Q: What does LDA give for AlBN2 (R3m)?
A: The unit cell volume (hexagonal axes) is 96.40 Å³ and the number of formula units Z is 3.

Task: estimate the MS2 result for MgZr2TiN4 (R-3m).
Answer: conventional cell volume (hexagonal axes, 24 atoms) 264.0 Å³ and volume per atom 11.00 Å³

Task: estimate the PBEsol+D3 result for Al3PSb2 (I-4m2).
Answer: unit cell volume 311.3 Å³ and number of atoms in the cell 12

Q: What does r²SCAN+rVV10 give for CuNi4O5 (Cmcm)?
A: The cell volume V (40 atoms) is 364.0 Å³.